Calculated properties

We ran PBEsol+DMFT at 600 K on K3Fe2O8 (R-3m) (double counting: following, kelvin: 600) and found that its smaller of the magnetic-ion shares of the valence and conduction band edge states in DMFT, taken as 0 when no gap exists or a wide band sets it is 0.0 % and its electronic heat capacity coefficient by DMFT is 90 mJ/(mol K²).
When scandium titanium selenide (ScTi2Se4) (C2/m) (double counting: fixed, kelvin: 600) is calculated with PBEsol+DMFT at 600 K with a fixed double counting, the smaller of the magnetic-ion shares of the valence and conduction band edge states in DMFT, taken as 0 when no gap exists or a wide band sets it is 0.0 % and the electronic heat capacity coefficient by DMFT is 28.0 mJ/(mol K²).
We ran PBEsol+DMFT at 600 K with a fixed double counting on Co4InSe4 (Cmmm) (double counting: fixed, kelvin: 600) and found that its smaller of the magnetic-ion shares of the valence and conduction band edge states in DMFT, taken as 0 when no gap exists or a wide band sets it is 0.0 % and its electronic heat capacity coefficient by DMFT is 87.3 mJ/(mol K²).
When lithium nickel oxide (Li5Ni3O8) (R-3m) (double counting: following, kelvin: 600) is calculated with PBEsol+DMFT at 600 K, the smaller of the magnetic-ion shares of the valence and conduction band edge states in DMFT, taken as 0 when no gap exists or a wide band sets it is 0.0 % and the electronic heat capacity coefficient by DMFT is 45 mJ/(mol K²).
We ran PBEsol+DMFT at 600 K on cesium nickel oxide (CsNi3O6) (R-3) (double counting: following, kelvin: 600) and found that its smaller of the magnetic-ion shares of the valence and conduction band edge states in DMFT, taken as 0 when no gap exists or a wide band sets it is 0.0 % and its electronic heat capacity coefficient by DMFT is 31 mJ/(mol K²).
We ran PBEsol+DMFT at 600 K with a fixed double counting on magnesium titanium selenide (MgTi2Se4) (Fd-3m) (double counting: fixed, kelvin: 600) and found that its smaller of the magnetic-ion shares of the valence and conduction band edge states in DMFT, taken as 0 when no gap exists or a wide band sets it is 0.0 % and its electronic heat capacity coefficient by DMFT is 60.9 mJ/(mol K²).
When SrLa2Ti2O7 (I4/mmm) (double counting: following, kelvin: 600) is calculated with PBEsol+DMFT at 600 K, the smaller of the magnetic-ion shares of the valence and conduction band edge states in DMFT, taken as 0 when no gap exists or a wide band sets it is 0.0 % and the electronic heat capacity coefficient by DMFT is 22 mJ/(mol K²).
We ran PBEsol+DMFT at 600 K with a fixed double counting on Ti2CoNi intermetallic (Fm-3m) (double counting: fixed, kelvin: 600) and found that its smaller of the magnetic-ion shares of the valence and conduction band edge states in DMFT, taken as 0 when no gap exists or a wide band sets it is 0.0 % and its electronic heat capacity coefficient by DMFT is 15.2 mJ/(mol K²).